* PbSb2O6-type calcium metaantimonate (space group P3̄1m, no. 162), free holes: HSE06+SOC (remark: The holes are so heavy that they may hop rather than move in bands, which the calculation assumes) peak relaxation-time-normalized power factor at 300 K 18 ×10¹⁰ W/(m K² s), peak relaxation-time-normalized power factor at 600 K 27 ×10¹⁰ W/(m K² s), peak relaxation-time-normalized power factor at 900 K 29 ×10¹⁰ W/(m K² s)